First-principles data

Q: What does LDA give for the (010) surface of CdHg4S5 (space group Cm) (8.3 Å film)?
A: The surface electron affinity χ is 5.04 eV.

Q: What does HSE06 give for the (001) surface of CuAu2F8 (space group P21/c) (ending in half a plane of Au2F6 over F, from the bulk band edges)?
A: The surface electron affinity χ is 6.10 eV.

Task: estimate the r²SCAN result for BaReH₉(112̄4) (space group No. 194) (top layer a half-occupied layer of H, then H, a half-occupied layer of H, a half-occupied layer of H and BaReH, from the bulk band edges).
Answer: surface electron affinity χ 2.59 eV

Q: What does HSE06 give for the (101) surface of Cu2InGaS4 (space group I-4) (ending in S over In, S and Ga, from the bulk band edges)?
A: The surface electron affinity χ is 4.25 eV.

Q: What does HSE06 give for the (110) surface of Ni2P2O7 (space group C2/m) (ending in 2 O over Ni, from the bulk band edges)?
A: The surface electron affinity χ is 3.23 eV.

Q: What does r²SCAN+rVV10 give for the (001) surface of BiSnBS4 (space group P21) (ending in Bi over S, from the bulk band edges)?
A: The surface electron affinity χ is 3.34 eV.

Task: estimate the r²SCAN+rVV10 result for Sr₅Al₂As₆(041) (space group No. 55) (top layer Al, then As, from the bulk band edges).
Answer: surface electron affinity χ 3.12 eV

Q: What does HISS+SOC give for Zn₂NBr(100) (space group No. 33) (thickness t = 15.5 Å)?
A: The surface electron affinity χ is 3.43 eV.